DFT results

* Na2GaAlO4 [I-4]: hybrid DFT (HSE06) minimum optical phonon frequency ω_min at the Γ point (imaginary modes negative) 145.3 cm⁻¹
* CdZn2SeTe2 [P2]: DFT-PBEsol minimum optical phonon frequency ω_min at the Γ point (imaginary modes negative) 23.19 cm⁻¹